{"formula": "CeCuSn", "sg": "P6₃mc, No. 186", "xc": "DFT-PBEsol", "volume of the conventional unit cell (6 atoms) [Å³]": 131.8}
{"formula": "Ni₃TiS₄", "sg": "P-43m, No. 215", "xc": "DFT (r2SCAN)", "volume of the conventional unit cell (Z = 1) [Å³]": 149.4}
{"formula": "Nb₂W₂O₁₁", "sg": "R-3m, No. 166", "xc": "rVV10", "volume of the conventional unit cell (hexagonal axes) [Å³]": 713.9, "number of atoms in the cell": 45}
{"formula": "RbTlInCl₆", "sg": "P312, No. 149", "xc": "r²SCAN+rVV10", "volume of the conventional unit cell [Å³]": 290.9, "number of atoms in the cell": 9}